{"compound": "K3MnSc2S6", "space_group": "C2/m", "method": "r2SCAN meta-GGA", "conduction-band effective mass [m0]": 29.00}
{"compound": "Ta3SCl7", "space_group": "Cm", "method": "r2SCAN+rVV10", "V_zz(S) [×10²¹ V/m²]": -1.13, "η of the EFG at S": 0.03, "size of the S NMR quadrupolar coupling C_Q [MHz]": 1.89, "highest S NQR frequency [MHz]": 0.947}